crystal, space group, method, result
PdIrGe, P63/mmc, PBEsol, volume of the conventional unit cell 85.82 Å³; number of atoms in the cell 6
Cs2RuClBr5, I4mm, OFR2, conventional cell volume 571.6 Å³; number of atoms in the cell 18
Ag2CuAsTe4, I-4, PBEsol, unit cell volume 460.3 Å³; number of atoms in the cell 16
BaAg2SnGe, P4/nmm, r2SCAN, cell volume V 247.9 Å³; number of atoms in the cell 10
Sc2Se2S, C2/m, r²SCANh, unit-cell volume (Z = 4) 462.2 Å³
AgInS2 (AIS), R-3m, LDA, cell volume V (hexagonal axes) 222.4 Å³; number of formula units Z 3
Ti3MoIr, Cmcm, PET-OMat-S (machine-learned potential), volume of the conventional unit cell (20 atoms) 312.0 Å³
GaSiP3, Pnma, r2SCAN, volume of the conventional unit cell 402.8 Å³; number of atoms in the cell 20; volume per atom 20.14 Å³
U5N4F, P-1, r2SCAN, cell volume V 149.5 Å³; number of atoms in the cell 10; volume per atom 14.95 Å³
Ni, Fm-3m, MACE-MPA-0 (machine-learned potential), unit-cell volume (4 atoms) 43.66 Å³; volume per atom 10.92 Å³
CoNi, R-3m, r2SCAN, "unit cell volume (hexagonal axes, Z = 3) 63.60 Å³; volume per atom 10.60 Å³"
LaZrSb2, R-3m, r²SCAN+rVV10, conventional cell volume (hexagonal axes) 348.8 Å³; number of formula units Z 3